DFT results

Crystal  Symmetry  Functional  Result
Zn2BaSb2  Pnma  HSE06 + spin-orbit coupling  undoped Seebeck coefficient (300 K) -42 μV/K; undoped Seebeck coefficient (600 K) -55 μV/K; undoped Seebeck coefficient (900 K) -58 μV/K
MoTiCr4N6  Pmmn  r²SCAN  shear modulus 197 GPa; Young's modulus 482 GPa
Ga3Zn4AgY2  P-4m2  PET-OMat-S (machine-learned potential)  volume 18.8 Å³/atom
BiBa4AsO  I4mm  r2SCAN+rVV10  electron effective mass 0.28 m_e